crystal  functional  remark  vibrational entropy at 300 K [k_B per atom]  zero-point energy [meV/atom]
a-B0.58Na0.18Si0.18Zn0.06O1.38  r²SCAN+rVV10  a learned potential made the glass  1.84  111
a-Ge0.07Sb0.25Te0.68  r²SCAN+rVV10  a learned potential made the glass  6.05  17.1